First-principles data

HSE06 + spin-orbit coupling gives electrons in B20 ruthenium monosilicide a highest power factor over relaxation time (300 K) of 58 ×10¹⁰ W/(m K² s), a highest power factor over relaxation time (600 K) of 88 ×10¹⁰ W/(m K² s) and a highest power factor over relaxation time (900 K) of 99 ×10¹⁰ W/(m K² s). HSE06 + spin-orbit coupling gives holes in sulvanite-type copper tantalum telluride a highest power factor over relaxation time (300 K) of 5.3 ×10¹⁰ W/(m K² s), a highest power factor over relaxation time (600 K) of 17 ×10¹⁰ W/(m K² s) and a highest power factor over relaxation time (900 K) of 31 ×10¹⁰ W/(m K² s). HSE06 + spin-orbit coupling predicts that electrons in MgInGaSe4 (I-4) has a highest power factor over relaxation time (300 K) of 1.8 ×10¹⁰ W/(m K² s), a highest power factor over relaxation time (600 K) of 5.0 ×10¹⁰ W/(m K² s) and a highest power factor over relaxation time (900 K) of 8.8 ×10¹⁰ W/(m K² s). HSE06 + spin-orbit coupling predicts that electrons in stannite Cu₂HgGeS₄ has a highest power factor over relaxation time (with a coefficient of at least 100 microvolt per K, 600 K) of 4.2 ×10¹⁰ W/(m K² s) and a highest power factor over relaxation time (with a coefficient of at least 100 microvolt per K, 900 K) of 9.6 ×10¹⁰ W/(m K² s). HSE06 + spin-orbit coupling gives holes in yttrium iridium oxide Y₃IrO₆ (R3̄) (remark: The holes are so heavy that they may hop rather than move in bands, which the calculation assumes) a highest power factor over relaxation time (300 K) of 0.34 ×10¹⁰ W/(m K² s), a highest power factor over relaxation time (600 K) of 0.17 ×10¹⁰ W/(m K² s) and a highest power factor over relaxation time (900 K) of 0.12 ×10¹⁰ W/(m K² s). HSE06 + spin-orbit coupling gives electrons in scandium indium selenide ScInSe₂ (R3m) a highest power factor over relaxation time (300 K) of 14 ×10¹⁰ W/(m K² s), a highest power factor over relaxation time (600 K) of 43 ×10¹⁰ W/(m K² s) and a highest power factor over relaxation time (900 K) of 69 ×10¹⁰ W/(m K² s). HSE06 + spin-orbit coupling gives holes in lanthanum yttrium sulfide LaY₃S₆ (P2₁/m) a highest power factor over relaxation time (300 K) of 4.2 ×10¹⁰ W/(m K² s), a highest power factor over relaxation time (600 K) of 8.8 ×10¹⁰ W/(m K² s) and a highest power factor over relaxation time (900 K) of 12 ×10¹⁰ W/(m K² s). r2SCAN + spin-orbit coupling predicts that electrons in molybdenum ditelluride (P6̄m2) (remark: The undoped crystal's own electrons and holes change the coefficient by 10 μV/K or more up to 10¹⁹ per cm³ at 900 K, and the second set's often at heavier doping and lower temperature too. Those values hang on the gap, and on giving electrons and holes the same relaxation time. r2SCAN usually makes a gap too narrow. HSE06 gives these bands a gap of 1.17 eV) has a highest power factor over relaxation time (300 K) of 27 ×10¹⁰ W/(m K² s), a highest power factor over relaxation time (600 K) of 55 ×10¹⁰ W/(m K² s) and a highest power factor over relaxation time (900 K) of 72 ×10¹⁰ W/(m K² s).